crystal, space group, case, method, remark, result
Ca2Cu8SbAs3, Amm2, -, r²SCAN, -, volume 16.2 Å³/atom
HfZrO4, Pc, "Ta–Al complex (Ta_Hf–Al_Hf), atomically ordered alloy", PBE0, the host may rearrange around Al_Hf–Ta_Hf(+2), transition level above valence band (+2/+1) 0.78 eV